We ran DFT-HSE06 on maricite sodium manganese orthophosphate and found that its calculated smallest direct gap is 5.07 eV.
We ran r2SCAN with HSE06 band edges on a hydrogen interstitial in tetragonal barium tungsten oxide (in the growth that favours it most) and found that its defect formation energy of the +1 charge state for E$_F$ at the valence band edge is -1.93 eV, its defect formation energy of the 0 charge state for E$_F$ at the valence band edge is 2.79 eV and its defect formation energy of the -1 charge state for E$_F$ at the valence band edge is 6.29 eV.
We ran r2SCAN+U on suzukiite (VBaSi$_2$O$_7$) and found that its principal EFG component V$_{zz}$ at the Ba site is -9.10 ×10²¹ V/m², its η$_Q$(Ba) is 0.01, its modulus of the barium nuclear quadrupole coupling e²Qq/h is 51.9 MHz, its highest pure quadrupole resonance frequency of barium is 26.0 MHz, its principal EFG component V$_{zz}$ at the V site is 8.02 ×10²¹ V/m² and its η$_Q$(V) is 0.06.
We ran r2SCAN + spin-orbit coupling on SnHgAg$_2$Te$_2$S$_2$ (C2) (remark: The undoped crystal's own electrons and holes change the coefficient by 10 μV/K or more up to 10¹⁸ per cm³ at 300 K, up to 10¹⁹ at 600 K and up to 10²⁰ at 900 K, and the second set's often at heavier doping and lower temperature too. Those values, of which some even have their sign reversed, hang on the gap, and on giving electrons and holes the same relaxation time. r2SCAN usually makes a gap too narrow. HSE06 gives these bands a gap of 0.58 eV) and found that its intrinsic Seebeck coefficient along the least conductive principal axis at 300 K is -237 μV/K, its intrinsic Seebeck coefficient along the least conductive principal axis at 600 K is -130 μV/K and its intrinsic Seebeck coefficient along the least conductive principal axis at 900 K is -106 μV/K.
We ran DFT-r2SCAN on ScHfRuIr (F-43m) and found that its shear modulus G is 98.5 GPa, its elastic modulus is 253 GPa, its Poisson coefficient is 0.28, its crystallographic density D$_x$ is 12.8 g cm⁻³, its B is 195 GPa and its universal anisotropic index is 0.07.
When a film of AlCr on amorphous HfSiO$_4$ is calculated with DFT-r2SCAN (remark: a learned potential made the glass), the vacuum work function of the electrode cleaved from the insulator is 4.212 eV and the unrelaxed work of adhesion is 1.154 J/m².
We ran DFT-HSE06 on a neutral nickel vacancy in NiPt$_3$Zr$_2$Si$_4$ (P$\bar{4}$m2) (40-atom cell) (remark: doubtful: the average over energy may be far from the value at the Fermi level itself, and can even change the other way) and found that its DOS near E$_F$ (about ±0.4 eV) is 0.273 states/eV per atom.
We ran DFT-r2SCAN on the (101) Al$_8$In$_3$NdSb$_{12}$ surface (P1) and found that its specific surface energy is 0.53 J/m².
We ran rev-vdW-DF2 on BaSbSe$_2$F (P2$_1$/c) (remark: doubtful: it includes the strain energy of another functional's geometry) and found that its formation energy is -1.75 eV per atom.
When NpK$_3$F$_6$ (P2$_1$/c) is calculated with DFT-r2SCAN, the site-resolved magnetic moment (Np) is 3.42 μB.
When Zn$_2$CuBa$_2$P$_3$ (P6$_3$/mmc) is calculated with DFT-HSE06, the calculated E$_g$ is 0.52 eV.
When Ba2Ag3In5 (Ibam) is calculated with DFT-r2SCAN, the formation energy is -0.41 eV per atom.